DFT results

formula & symmetry & theory & result \\
\hline
Ga$_3$AlSb$_4$ (gallium aluminum antimonide) & P$\bar{4}$m2 & DFT (LDA) & conventional cell volume 223.4 Å³; number of formula units Z 1 \\
CdPt$_5$Pd$_2$ intermetallic & I4/mmm & hybrid DFT (HSE06) & conventional cell volume (Z = 2) 247.1 Å³ \\
Pb$_4$AsSbBr$_2$ & P2/m & PET-OMat-S (machine-learned potential) & conventional cell volume (8 atoms) 265.5 Å³ \\
Ge$_3$S$_4$Te$_2$ & C2/m & rVV10 & conventional cell volume 458.5 Å³; number of atoms in the cell 18; volume per atom 25.47 Å³ \\